Computed values

According to r²SCAN, Zr4Fe2Ga5 in P2/m has a μ_0M_s of 0.18 T and a spin polarisation at the Fermi level of 18 %. According to GGA-PBEsol, BaMg2P2 in P-3m1 (temperature: 300) has a phonon contribution to the thermal conductivity along c at 300 K (Peierls–Boltzmann equation, GGA-PBEsol) of 4.87 W m-1 K-1. According to r²SCAN shifted to the HSE06 gap, CsNa2HgF6 in C2/m has a n(0) of 1.67, an optical permittivity ε_opt of 2.78, a real refractive index (589 nm) of 1.81, a long-wavelength Δn of 0.268, a Δn(589 nm) of 0.423 and a photon energy at which the direct absorption coefficient reaches 1 μm⁻¹ of 1.75 eV. At the r²SCAN level, Y3Fe2Ru4 in P-1 shows a cell volume per atom of 17.4 Å³/atom. At the r²SCAN and HSE06 level, CuSc2B4O10 in P21/c shows a highest polar LO phonon frequency of 1306 cm^-1. At the r²SCAN + SOC level, MgZnSi2As4 in I-4 shows a σ/τ at zero doping and T = 900 K of 0.00089 ×10¹⁸ per Ω m s. According to r²SCAN+rVV10, Ba2CuS2Br2 in I4/mmm has an enthalpy of formation of -1.89 eV/atom. At the r²SCAN level, Sr5V3O12Br in P63/m (at a temperature of 300 K) shows an ω at 90% κph accumulation (100 nm grains) of 187 cm^-1.